When a film of cubic AlAs (110) on rhombohedral MnTiO3 (01-12) is calculated with r²SCAN+rVV10, the separation work is 1.07 J m⁻², the shortest nearest-neighbor distance across the interface is 1.75 Å and the interfacial dipole is 1.32 eV.